compound; space group; method; remark; result
Cu₂F₆Fe; P2₁/c, #14; r²SCAN+U; -; "energy above the convex hull 54 meV per atom; D_calc 4.48 g/cm³"
Al₂As₂InSb; Cm, #8; PBEsol; doubtful: it relaxed to a cell whose proportions differ from the given one's by over 8%; bulk modulus K 60 GPa